DFT results

orthorhombic MgZnNI (space group Pnma, orthorhombic) was studied in r²SCAN, where its unit cell volume (Z = 4) equals 332.6 Å³. monoclinic Zr$_{2}$NiGe (space group P2$_{1}$/m, monoclinic) was studied in GGA-PBEsol, where its unit cell volume equals 139.6 Å³, its number of formula units Z equals 2 and its volume per atom equals 17.45 Å³. tetragonal Ni$_{9}$GaGe$_{2}$ (space group P4/mmm, tetragonal) was studied in r²SCAN, where its unit cell volume equals 132.7 Å³ and its number of atoms in the cell equals 12. Within HSE06, monoclinic KAlTi$_{2}$O$_{6}$ (space group C2/c, monoclinic) is found to have a unit cell volume of 593.3 Å³ and a number of formula units Z of 4.